Simulation summary

Calculations on Sc5IrGa4 (P4/mmm) with r2SCAN (remark: metallic, and in good metals electrons carry most of the heat) yield a ratio of bulk modulus to shear modulus of 3.40, a speed of longitudinal sound waves of 4.56 km/s, a shear-wave speed c<sub>s</sub> of 2.10 km/s, a mean sound velocity v<sub>m</sub> of 2.36 km/s, a Debye temperature (Θ<sub>D</sub>) of 267 K and a κ<sub>min</sub> of 0.70 W/mK.